Calculated properties

YNiSn3 (Cmmm) / r2SCAN / formation energy from the elements: -0.5 eV per atom